Q: What does r2SCAN meta-GGA give for trigonal Mo2Cr (space group P-3m1)?
A: The Mo-site Vzz is 0.40 ×10²¹ V/m², the ηQ(Mo) is 0.00, the size of the Mo NMR quadrupolar coupling CQ is 0.212 MHz, the max. NQR freq. (Mo) is 0.064 MHz, the Cr-site Vzz is 0.22 ×10²¹ V/m² and the ηQ(Cr) is 0.00.

Task: estimate the r2SCAN meta-GGA result for NiCo8S8 pentlandite.
Answer: Ni-site Vzz 0.30 ×10²¹ V/m², ηQ(Ni) 0.00, size of the Ni NMR quadrupolar coupling CQ 1.18 MHz, max. NQR freq. (Ni) 0.592 MHz, Co-site Vzz -3.05 ×10²¹ V/m² and ηQ(Co) 0.21